m-hafnium oxide, Al_Hf-Sc_Hf complex / PBE0 / binding energy (positive if they attract) (Al_Hf(-1) + Sc_Hf(-1) → Al_Hf–Sc_Hf(-2)): -0.10 eV